Computed values

Y4CS3 (space group I4/mmm, no. 139) was studied in r2SCAN, where its basal-plane resistivity due to electron-phonon scattering at room temperature equals 24.13 μΩ cm, its e-ph resistivity at room temperature (I ∥ c) equals 33.44 μΩ cm, its dimensionless electron–phonon coupling λel-ph equals 0.469 and its electron MFP at room temperature equals 6.633 nm. A lead dopant on a bismuth site in BiYO3 (space group Pnma, no. 62) (in the growth that favours it most) was studied in r2SCAN with HSE06 band edges, where its E_f(q = 0, EF = E_VBM) equals 0.71 eV and its E_f(q = -1, EF = E_VBM) equals 1.64 eV. Within r2SCAN and r2SCAN+rVV10, MoTeSe (space group R3m, no. 160) (remark: signs depend on the cell's orientation) is found to have an electronic contribution to the electro-optic coefficient r33 of -2.03 pm/V, an electronic contribution to the electro-optic coefficient r13 of 0.06 pm/V, an electronic contribution to the electro-optic coefficient r22 of -0.16 pm/V and an electronic contribution to the electro-optic coefficient r51 of 0.14 pm/V. Ta3C2 (space group R-3c) was studied in r2SCAN, where its volume-normalized absorption cross section of a small nanosphere in water (400–700 nm) equals 13 μm²/μm³ and its volume-normalized absorption cross section of a small nanosphere in water (700–1350 nm) equals 4.3 μm²/μm³. Within r2SCAN, Sr2CaTeO6 (space group P21/c) (at 600 K) is found to have a phonon frequency at 50% of cumulative κ_lat (grain size 100 nm) of 62 cm-1 and a phonon frequency at 90% of cumulative κ_lat (grain size 100 nm) of 247 cm-1. Within r2SCAN+rVV10, Bi4ZnY2 (space group P-4m2, no. 115) is found to have a real permittivity ε′ at 633 nm of 4.2 and an optical dielectric constant (imaginary part, 633 nm) of 18. Within r2SCAN+U+rVV10, C8H8Cu3Na2O16 (space group P-1, no. 2) is found to have a Curie–Weiss θ of -72 K. Within r2SCAN+rVV10, ULaO2I2 (space group P4mm, no. 99) is found to have a me* (DOS) of 1.6 m_e, a 300 K effective density of conduction-band states NC of 5e+19 cm⁻³, a ΔE to next CB (same spin) of 0.14 eV, a hole mass of 18 m_e, a DOS effective mass m*_DOS (holes) of 9.0 m_e and a Nv at room temperature of 6.8e+20 cm⁻³. Ga5Ir6Mg (space group Cmmm, no. 65) was studied in r2SCAN, where its density of electronic states at εF equals 0.12 per eV per atom. HfIn2 (space group Cmcm) was studied in r2SCAN, where its optical reflectivity R at 450 nm equals 57 %, its optical reflectivity R at 550 nm equals 55 %, its optical reflectivity R at 633 nm equals 53 % and its optical reflectivity R at 650 nm equals 53 %. BaGeIrO6 (space group P312, no. 149) (at 600 K) was studied in r2SCAN, where its median heat-carrier MFP equals 11 nm, its median group speed of heat-conducting phonon modes equals 2.5 km s⁻¹ and its τ_median of heat-conducting phonons equals 4.7 ps. Within HSE06 with spin–orbit coupling, electrons in alpha-quartz germanium dioxide is found to have a thermopower at room temperature for a doping level of 1e+18 cm⁻³ of -380 uV/K, a thermopower at room temperature for a doping level of 1e+19 cm⁻³ of -192 uV/K and a thermopower at room temperature for a doping level of 1e+20 cm⁻³ of -58 uV/K. ThRb2TeO6 (space group Fm-3m, no. 225) was studied in r2SCAN, where its Vzz at the Rb nucleus equals 0.00 ×10²¹ V/m², its Vzz at the Th nucleus equals 0.00 ×10²¹ V/m², its Vzz at the Te nucleus equals 0.00 ×10²¹ V/m², its Vzz at the O nucleus equals 11.2 ×10²¹ V/m², its O quadrupolar asymmetry parameter ηQ equals 0.00 and its O NQCC (absolute value) equals 6.96 MHz. TiCl3 (space group C2/m) was studied in HSE06, where its calculated smallest direct gap equals 2.71 eV. Bi2Ag2RbK3 (space group Pm, no. 6) was studied in PET-OMat-S (machine-learned potential), where its formation energy per atom equals -0.32 eV/atom. YGd7O12 (space group I212121, no. 24) was studied in r2SCAN, where its elastic modulus c44 equals 67.4 GPa, its elastic modulus c55 equals 67.5 GPa and its elastic modulus c66 equals 67.9 GPa.